Computed values

formula, space group, theory, result
ordered Sn0.5Ge0.5O2, "C2, no. 5", SevenNet-0 (machine-learned potential), volume of the conventional unit cell 464.5 Å³; number of atoms in the cell 24
bismuth oxytelluride, "I4/mmm, no. 139", PBEsol, volume of the conventional unit cell (10 atoms) 198.8 Å³
trititanium aluminide, "P63/mmc, no. 194", EAM (force field), volume of the conventional unit cell (8 atoms) 142.4 Å³
CrZrCN, "P4/mmm, no. 123", MACE-MPA-0 (machine-learned potential), volume of the conventional unit cell (4 atoms) 42.66 Å³; volume per atom 10.66 Å³
Ni5Pd3Ag2Cu2In4, "Cm, no. 8", PBEsol, volume of the conventional unit cell 458.5 Å³; number of atoms in the cell 32
BaSrMg4Ag6, P6/mmm, PET-OMAD-S (machine-learned potential), volume of the conventional unit cell 272.2 Å³; number of formula units Z 1
NbPt2SSe5, "P3m1, no. 156", rev-vdW-DF2, volume of the conventional unit cell 191.0 Å³; number of formula units Z 1
ordered Sc0.4In0.4Ga0.2N, "R3m, no. 160", PBEsol, volume of the conventional unit cell (hexagonal axes) 341.0 Å³; number of atoms in the cell 30